ScMgRh2Ga2 (P-3m1); r²SCAN; real part of the dielectric function at 633 nm -3.7; imaginary part of the relative permittivity at 633 nm 20
Co1 Cu1 Hf2 Sn2 (P3m1, No. 156); r²SCAN; real part of the dielectric function at 633 nm 12; imaginary part of the relative permittivity at 633 nm 19
Zr5Ni4Al (P4/m); r²SCAN; real part of the dielectric function at 633 nm -1.5; imaginary part of the relative permittivity at 633 nm 23
V2IrN (R-3m); r²SCAN; real part of the dielectric function at 633 nm -9.7; imaginary part of the relative permittivity at 633 nm 31
Mg2TiFeRh4 (P4/mmm); r²SCAN; real part of the dielectric function at 633 nm 5.3; imaginary part of the relative permittivity at 633 nm 25
Ca2YAg2 (P4/mbm); r²SCAN; real part of the dielectric function at 633 nm -10; imaginary part of the relative permittivity at 633 nm 12
La1 Sb1 Te1 Y1 (R3m, No. 160); r²SCAN+rVV10; real part of the dielectric function at 633 nm 7.3; imaginary part of the relative permittivity at 633 nm 4.7
Y2ZnGa2 (P4/mbm); r²SCAN; real part of the dielectric function at 633 nm -2.5; imaginary part of the relative permittivity at 633 nm 15
Pt7 Si2 Zr1 (I4/mmm, No. 139); r²SCAN; real part of the dielectric function at 633 nm 14; imaginary part of the relative permittivity at 633 nm 31
B1 Ir1 Pt1 (P2₁/m, No. 11); r²SCAN; real part of the dielectric function at 633 nm -9.4; imaginary part of the relative permittivity at 633 nm 17
Pt2RhSi (Fmmm); r²SCAN; real part of the dielectric function at 633 nm 2.4; imaginary part of the relative permittivity at 633 nm 29
Rh6 Sb4 Y1 (P6̄m2, No. 187); r²SCAN; real part of the dielectric function at 633 nm 8.0; imaginary part of the relative permittivity at 633 nm 22
Sr2Cu3AuAs4 (P-4m2); r²SCAN; real part of the dielectric function at 633 nm 4.9; imaginary part of the relative permittivity at 633 nm 7.6
TaBS (P-3m1); r²SCAN+rVV10; real part of the dielectric function at 633 nm 8.6; imaginary part of the relative permittivity at 633 nm 8.8
HfRhAu (I4mm); r²SCAN; real part of the dielectric function at 633 nm 11; imaginary part of the relative permittivity at 633 nm 11
In1 Y5 (P4/mmm, No. 123); r²SCAN; real part of the dielectric function at 633 nm 0.20; imaginary part of the relative permittivity at 633 nm 14
Al1 Co1 Mn2 (F4̄3m, No. 216); r²SCAN; real part of the dielectric function at 633 nm 10; imaginary part of the relative permittivity at 633 nm 27
chromium nitride (P6₃/mmc, No. 194); r²SCAN; real part of the dielectric function at 633 nm 14; imaginary part of the relative permittivity at 633 nm 13
FrIrO3 (P63/mmc); r²SCAN; real part of the dielectric function at 633 nm 3.8; imaginary part of the relative permittivity at 633 nm 0.26
Sr5Al2Sn5 (C2/m); r²SCAN; real part of the dielectric function at 633 nm 0.64; imaginary part of the relative permittivity at 633 nm 19
Co4 Ga3 Mn1 (Pmmm, No. 47); r²SCAN; real part of the dielectric function at 633 nm 4.2; imaginary part of the relative permittivity at 633 nm 17
Ac1 Ru2 Si2 (I4/mmm, No. 139); r²SCAN; real part of the dielectric function at 633 nm 6.5; imaginary part of the relative permittivity at 633 nm 15
La4B4Br5 (C2/m); r²SCAN+rVV10; real part of the dielectric function at 633 nm 7.9; imaginary part of the relative permittivity at 633 nm 3.0
As2 Cu1 Sc6 (P6̄2m, No. 189); r²SCAN; real part of the dielectric function at 633 nm 0.01; imaginary part of the relative permittivity at 633 nm 13
Ba3Zn2Si2 (C2/m); r²SCAN; real part of the dielectric function at 633 nm 3.8; imaginary part of the relative permittivity at 633 nm 13
Ba1 Cu2 Rh1 (R3m, No. 160); r²SCAN; real part of the dielectric function at 633 nm 2.3; imaginary part of the relative permittivity at 633 nm 18
As1 Sc8 Se3 Te4 (R3̄m, No. 166); r²SCAN; real part of the dielectric function at 633 nm 0.20; imaginary part of the relative permittivity at 633 nm 6.5
Al1 Pt5 Zn4 (P4/mmm, No. 123); r²SCAN; real part of the dielectric function at 633 nm -5.7; imaginary part of the relative permittivity at 633 nm 13
Al2 Pd2 Ti3 (R3̄m, No. 166); r²SCAN; real part of the dielectric function at 633 nm 1.9; imaginary part of the relative permittivity at 633 nm 20
Ge2 Pd3 Y2 (C2/m, No. 12); r²SCAN; real part of the dielectric function at 633 nm -0.87; imaginary part of the relative permittivity at 633 nm 16
Al4 Pd3 Pt1 Y2 (P4̄m2, No. 115); r²SCAN; real part of the dielectric function at 633 nm -11; imaginary part of the relative permittivity at 633 nm 8.9
Au1 Ge2 Sr1 Zn1 (I4̄m2, No. 119); r²SCAN; real part of the dielectric function at 633 nm 3.6; imaginary part of the relative permittivity at 633 nm 15